Calculations on CsKNp2O7 (P4/mmm, #123) with r²SCAN+U yield a magnitude of m_s(Np) with SOC of 0.93 μB.